Computed values

At the DFT (PBEsol) level, tetragonal AuTa in P4/nmm shows a mean density of states in a window of roughly ±0.2 eV centred on E_F of 0.768 states/eV per atom, a Hill shear modulus of 25.23 GPa, a Hill-averaged Young's modulus of 72.66 GPa, a ν_H of 0.440, a longitudinal acoustic velocity (polycrystalline average) of 3.590 km s⁻¹ and a polycrystalline transverse sound velocity of 1.177 km s⁻¹.
At the DFT (r2SCAN) level, PbGe4O9 in C2 (remark: signs depend on the cell's orientation) shows a nonlinear optical coefficient d16 of 0.72 pm/V, a nonlinear optical coefficient d14 of 0.72 pm/V, a nonlinear optical coefficient d23 of -0.65 pm/V and a nonlinear optical coefficient d22 of -0.45 pm/V.